crystal & symmetry & case & theory & calculated VBM–CBM gap [eV] \\
\hline
AgAl3As2Te2 & P-4m2 & - & HSE06 with spin-orbit coupling & 1.5 \\
Ti5NbC2 & Pm & - & AM05 & 0.0 \\
Na2GeO3 & Cmc21 & start: r²SCAN & GW (G₀W₀@r2SCAN) & 6.3 \\
HfTiInC & P-6m2 & - & DFT (r2SCAN) & 0.0 \\